Computed values

crystal, space group, case, theory, remark, result, measured
HgSiCSe, R3m, "sheet, 4 layers", PBE+D3(BJ), -, cleaving energy 0.44 J/m^2, -
CrIr₂Zn, "P6₃/mmc, no. 194", -, DFT-r2SCAN, -, volume per atom 13.7 Å³/atom, -
Cs₂LiCoCl₆, "P3̄m1, no. 164", -, DFT-r2SCAN, -, magnetic moment 0.00 Bohr magnetons per atom, -
BiAu₂InO₄, "C2/c, no. 15", -, DFT-HSE06, -, calculated bandgap energy 2.40 eV, -
rock-salt RbCl, Fm-3m, -, DFT-PBEsol, doubtful, orientationally averaged effective hole mass (harmonic average) 1.638 m₀, -
TiH₂, "P6₃/mmc, no. 194", no spin, DFT-r2SCAN, -, crystallographic density D_x 3.86 g/cm3; cohesive energy of the solid 3.57 eV per atom; total density of states (TDOS) at E_F 0.238 per eV per atom, "TiH2 (phase not stated): density = 3800 kg/m³ (powder, approximate value), cohesive energy = 3.59 eV per atom"
Y₃Pt, "Pnma, no. 62", -, DFT-r2SCAN, -, crystallographic density D_x 6.84 g/cm3; E_hull (compound itself excluded from the hull) -7 meV per atom; cohesive energy of the solid 5.27 eV per atom; total density of states (TDOS) at E_F 0.97 per eV per atom, -
1T-HfS₂, -, "2D sheet, 3 layers", PET-OMat-S+D3(BJ) (machine-learned potential), -, cleaving energy 0.43 J/m^2, -
LiCuO, "F4̄3m, no. 216", -, "r²SCAN, harmonic", -, "frequency of the lowest-lying optic mode at the Brillouin-zone centre (r²SCAN, imaginary taken as negative) -125 cm^-1; ω_max(Γ) (r2SCAN, no LO-TO splitting) 371 cm^-1; DFT (r2SCAN) frequency of the lowest-lying period-doubling lattice mode (imaginary taken as negative) -83 cm^-1; largest imaginary phonon frequency (r2SCAN, given as negative, 0 if none) -125 cm^-1; maximum phonon energy ħω_max (r²SCAN) 445 cm^-1", -
KIO₃, "Cm, no. 8", -, r²SCAN+rVV10, -, heat of formation -1.05 eV per atom, "KIO3 (P1): formation enthalpy = -501.4 kJ/mol, or -1.039 eV/atom (298 K)"
Mn₃Cr₂S₈, "Imm2, no. 44", -, r²SCAN+rVV10, -, highest magnetic moment on any atom 3.94 μB; saturation magnetization 0.34 T; magnitude of the spin polarisation of the Fermi-level density of states 6 %; energy change from FM to the most stable non-FM ordering -11 meV per magnetic atom, -
Cs₂MnGeCl₆, "Amm2, no. 38", -, r²SCAN+rVV10, -, calculated bandgap energy 2.21 eV, -
Hf₂Pd₂AlBi, "I4̄2d, no. 122", -, DFT-r2SCAN, -, crystallographic density D_x 10.66 g/cm3; E_hull (compound itself excluded from the hull) 14 meV per atom; cohesive energy of the solid 5.09 eV per atom, -
Li₂MgBi, "Fm3̄m, no. 225", -, r²SCAN+rVV10, -, heat of formation -0.35 eV per atom, -
MnFe₃B, "Cmcm, no. 63", -, DFT-r2SCAN, -, crystallographic density D_x 7.26 g/cm3; E_hull (compound itself excluded from the hull) 84 meV per atom; cohesive energy of the solid 4.79 eV per atom; total density of states (TDOS) at E_F 0.60 per eV per atom, -
InS, "P6₃/mmc, no. 194", "2D sheet, 1 layer", PBE+D3(BJ), -, cleaving energy 0.29 J/m^2, -